First-principles data

Task: estimate the PBEsol result for CsTiO6Br (space group P312).
Answer: minimum optical phonon frequency ω_min at the Γ point (imaginary modes negative) 50.48 cm-1

Q: What does r²SCAN+D3(BJ) give for pyrochlore Lu2Hf2O7 (space group Fd-3m)?
A: The minimum optical phonon frequency ω_min at the Γ point (imaginary modes negative) is 21.47 cm-1, the one-third of the trace of the high-frequency dielectric tensor is 4.286, the zero-frequency electronic refractive index (directional average) is 2.070 and the birefringence n_∥ − n_⊥ relative to the optic axis is 0.000.